Calculated properties

DFT-PBEsol gives TiTaAl2 in P4/mmm a unit cell volume (4 atoms) of 64.32 Å³.

DFT-PBE predicts that Ti2ZrWSi4 in Pm has a cell volume of 122.8 Å³, a number of atoms in the cell of 8 and a volume per atom of 15.35 Å³.

r2SCAN+SOC predicts that MgHf2Pt4Zn in R-3m has a unit cell volume (hexagonal axes, 24 atoms) of 398.1 Å³ and a volume per atom of 16.59 Å³.

DFT-r2SCAN predicts that Pd7In in Fm-3m has a volume of the conventional unit cell (32 atoms) of 492.8 Å³.

r2SCAN+U gives CuTa2O6 in P21/c a volume of the conventional unit cell (Z = 4) of 405.4 Å³ and a volume per atom of 11.26 Å³.

DFT-r2SCAN gives CoAgGe in I4/mmm a unit cell volume (Z = 4) of 184.4 Å³.

PET-OMAD-S (machine-learned potential) gives AlN a cell volume of 41.87 Å³ and a number of atoms in the cell of 4.

DFT-r2SCAN gives Sr6N3Br2F in P-3m1 a unit cell volume (12 atoms) of 270.6 Å³.

revPBE predicts that SnGeSb4Se8 in P2/m has a unit-cell volume (14 atoms) of 378.6 Å³.

DFT-PBE gives Pd in Fm-3m a unit cell volume of 61.10 Å³ and a number of atoms in the cell of 4.

OFR2 gives TiGe in P4/mmm a unit cell volume (2 atoms) of 30.96 Å³ and a volume per atom of 15.48 Å³.

DFT-r2SCAN predicts that ScCoC2 in Amm2 has a unit cell volume (Z = 2) of 83.35 Å³.

revTPSS gives Y2Ga3AlN6 in Cm a unit cell volume of 311.6 Å³ and a number of formula units Z of 2.

PET-OMat-S (machine-learned potential) gives PdNi2 in C2/m a conventional cell volume of 149.0 Å³ and a number of formula units Z of 4.

DFT-r2SCAN predicts that MgMnTe2 in I-42d has a cell volume of 522.1 Å³ and a number of formula units Z of 4.

DFT-r2SCAN gives V2Ni5Rh2 in P-1 a unit-cell volume of 105.7 Å³ and a number of formula units Z of 1.